According to r2SCAN, MgAlF<sub>5</sub>·2H<sub>2</sub>O (space group Imma, orthorhombic) has an electron effective mass of 0.56 mₑ. At the r2SCAN level, Rb<sub>2</sub>Cs<sub>2</sub>Au<sub>8</sub>AsP<sub>3</sub> (space group C222, orthorhombic) (remark: doubtful) shows an electron effective mass of 0.30 mₑ. At the r2SCAN level, TaVCo<sub>2</sub>Sn<sub>2</sub> (space group Pm, monoclinic) shows an electron effective mass of 0.80 mₑ. According to r2SCAN, MgCu<sub>2</sub>SiO<sub>3</sub>Se (space group Cm, monoclinic) has an electron effective mass of 0.40 mₑ. According to LDA, cubic calcium fluoride has an electron effective mass of 0.54 mₑ. At the r2SCAN+rVV10 level, KTl<sub>2</sub>GaI<sub>4</sub> (space group P2/m, monoclinic) shows an electron effective mass of 0.33 mₑ. According to r2SCAN, YSc<sub>4</sub>GaN<sub>6</sub> (space group P2/m, monoclinic) (uniaxial [100] strain of +1.5%) has an electron effective mass of 0.29 mₑ. Experiment gives unstrained SiC (6H, P63mc) an electron mass of 0.61 m_e. According to optB88-vdW, 6H-SiC (space group P63mc) (+2.25% shear strain between [1-100] and [11-20]) has an electron effective mass of 0.49 mₑ.